Computed values

Calculations on Fe3GeTe2 (FGT) (P63/mmc) with r2SCAN+rVV10 yield a layer thickness between outermost atomic planes of 5.22 Å, a monolayer strain on release from the crystal of 0.0 %, a bulk interlayer spacing of 8.28 Å and a distance of closest approach between atoms of different layers of 3.85 Å.

Calculations on amorphous Si20.4Al10.5Zr4.2O64.9 with r2SCAN+rVV10 (remark: a learned potential made the glass) yield an electronic dielectric constant of 2.44 and a static permittivity ε_s of 5.76.

With r2SCAN+rVV10, we obtain for Sr2RuPbC24H24Cl8 (P-1) a bulk modulus B_0 of 46 GPa.

Calculations on Ge2TeSe4S2 (C2) (uniaxial [010] strain of -3%) with LDA yield a lowest q = 0 optical phonon frequency ν_opt (minus sign if imaginary) of 59.36 cm⁻¹.